When La2Mg2Sb2N in I4/mmm, No. 139 is calculated with DFT-PBEsol, the ΔEf is -1.0 eV atom⁻¹.
We ran r2SCAN+rVV10 on PaLaSe4 in P4/mmm, No. 123 and found that its ΔEf is -1.8 eV atom⁻¹.
We ran PET-OMAD-S (machine-learned potential) on Al3PtMg3Ge2 in P-62m, No. 189 and found that its ΔEf is -0.5 eV atom⁻¹.
In the lab, As2Te3 (C2/m) shows a formation enthalpy of -9 kcal/mol (298 K). When As2Te3 in R-3c, No. 167 is calculated with DFT-HSE06 (remark: doubtful: it includes the strain energy of another functional's geometry), the ΔEf is 0.2 eV atom⁻¹.
We ran r2SCAN+rVV10 on HfInNaGeTe6 in C2, No. 5 (nonmagnetic calculation) and found that its ΔEf is -0.5 eV atom⁻¹.
We ran r2SCAN+rVV10 on a random alloy of CdGe0.25Si0.75As2 in I-42d and found that its ΔEf is -0.2 eV atom⁻¹.
We ran optPBE-vdW on Nb4Ta4VHf in P-1, No. 2 and found that its ΔEf is 0.0 eV atom⁻¹.
When SnRu3Sc2 in P-3m1, No. 164 is calculated with DFT-r2SCAN, the ΔEf is -0.6 eV atom⁻¹.
When PuAuRbS3 in Cmcm, No. 63 is calculated with r2SCAN+rVV10, the ΔEf is -1.4 eV atom⁻¹.
When BiLuBa2O6 in C2/m, No. 12 is calculated with DFT-r2SCAN, the ΔEf is -2.7 eV atom⁻¹.
We ran DFT-r2SCAN on Cd3SiO5 in P4/nmm, No. 129 and found that its ΔEf is -1.9 eV atom⁻¹.
We ran DFT-r2SCAN on PbCaRb2F6 in Fm-3m, No. 225 and found that its ΔEf is -3.2 eV atom⁻¹.
When HfSi6C3Ge4 in Cm is calculated with DFT-r2SCAN (remark: doubtful: it includes the strain energy of another functional's geometry), the ΔEf is 0.1 eV atom⁻¹.
When FeInLa2O6 in R-3, No. 148 is calculated with r2SCAN+rVV10 (remark: not the ground state), the ΔEf is -2.8 eV atom⁻¹.
When SbTeS in C2/m is calculated with optB86b-vdW, the ΔEf is -0.2 eV atom⁻¹.
We ran DFT (LDA) on Ge2Ga2S5 in P-3m1 and found that its ΔEf is -0.5 eV atom⁻¹.
We ran MS0 on ordered Ge1.5Si1.5C in Cm, No. 8 (remark: doubtful: it includes the strain energy of another functional's geometry) and found that its ΔEf is 0.3 eV atom⁻¹.
When Zn2Au2LaMg in P-3m1, No. 164 is calculated with DFT-HSE06, the ΔEf is -0.6 eV atom⁻¹.
We ran DFT-r2SCAN on Pd8VTa2 in C2/m, No. 12 and found that its ΔEf is -0.4 eV atom⁻¹.
When SnCuPdHf in F-43m, No. 216 is calculated with BLYP, the ΔEf is -0.3 eV atom⁻¹.
We ran PET-OMAD-S (machine-learned potential) on SrScAg2 in P4/mmm and found that its ΔEf is -0.2 eV atom⁻¹.
When ZnHf in P4/nmm, No. 129 is calculated with DFT (LDA) (remark: doubtful: it includes the strain energy of another functional's geometry), the ΔEf is -0.2 eV atom⁻¹.
When RhNiBiO6 in P4_2nm, No. 102 is calculated with r2SCAN+U, the ΔEf is -1.0 eV atom⁻¹.
We ran PET-MAD-S 1.6 (machine-learned potential) on ordered Ga0.875Al0.125P0.25Sb0.75 in R3m, No. 160 and found that its ΔEf is -0.3 eV atom⁻¹.
We ran DFT-PBEsol on Ti3Ru3Si2Ge in P-6 and found that its ΔEf is -0.8 eV atom⁻¹.
When Y2Sr3O6 in I4/mmm, No. 139 is calculated with DFT-r2SCAN, the ΔEf is -3.2 eV atom⁻¹.
When ordered Ge0.5Si0.5 in R-3m, No. 166 is calculated with DFT-r2SCAN, the ΔEf is 0.0 eV atom⁻¹.
We ran PET-OMat-S (machine-learned potential) on Pb3Sn2Se3Te2 in R-3m, No. 166 and found that its ΔEf is -0.4 eV atom⁻¹.
We ran optB86b-vdW on Ga7Ge9Te8 in R3m and found that its ΔEf is -0.2 eV atom⁻¹.
We ran r2SCAN+rVV10+SOC on Ge2SnSi3C6 in P1 and found that its ΔEf is 0.5 eV atom⁻¹.
When CsIr2Sb2 in I4/mmm is calculated with r2SCAN+rVV10, the ΔEf is -0.4 eV atom⁻¹.
When SnZnSe2 in P4/mmm is calculated with DFT (LDA) (remark: doubtful: it includes the strain energy of another functional's geometry), the ΔEf is -0.3 eV atom⁻¹.